According to r2SCAN+rVV10, RbGaPaBr6 (P-31c, No. 163) has a mean Bader charge (Rb) of 0.86 e, a mean Bader charge (Ga) of 0.70 e, a mean Bader charge (Pa) of 2.32 e and a mean Bader charge (Br) of -0.65 e.

According to r2SCAN, Ba2Zn2GeSi (P-6m2, No. 187) has a mean Bader charge (Ba) of 1.26 e, a mean Bader charge (Zn) of -0.12 e, a mean Bader charge (Ge) of -1.15 e and a mean Bader charge (Si) of -1.13 e.

At the r2SCAN+rVV10 level, Cs6H2Br3Cl (C2/m, No. 12) shows a mean Bader charge (Cs) of 0.81 e, a mean Bader charge (H) of -0.77 e, a mean Bader charge (Br) of -0.83 e and a mean Bader charge (Cl) of -0.85 e.

According to r2SCAN, TbPtSi (Pnma) has a mean Bader charge (Tb) of 1.65 e, a mean Bader charge (Pt) of -1.69 e and a mean Bader charge (Si) of 0.04 e.